Crystal & Space group & Theory & Mobility of holes at 600 K by AMSET [cm²/(V s)] & Peak power factor with holes at 600 K by AMSET [μW/(cm K²)] & Seebeck coefficient with 10¹⁹ holes per cm³ at 600 K by AMSET [μV/K] & Peak figure of merit with holes at 600 K for an assumed lattice & Mobility of holes at 600 K by AMSET along the second-best axis [cm²/(V s)] & Rate at which polar phonons scatter holes in the pure crystal at 600 K [per ps] \\
\hline
Pb2SeS & R-3m & AMSET without the carriers' screening of phonons (r2SCAN's bands fitted to HSE06's, with spin-orbit coupling) & 117 & 10.6 & 223 & 0.43 & 121 & 107.0 \\